Simulation summary

We ran r2SCAN on the (0001) surface of Ba3Ti3O6(BO3)2 (P-62m) and found that its valence band maximum below the vacuum level is 4.66 eV.
When P4/nmm LaOBr(001) on P4mm BaTiO3(100) is calculated with r2SCAN+rVV10 with HSE06 band edges, the hole barrier from LaOBr into BaTiO₃ is -1.08 eV and the electron barrier from BaTiO₃ into LaOBr is 0.657 eV.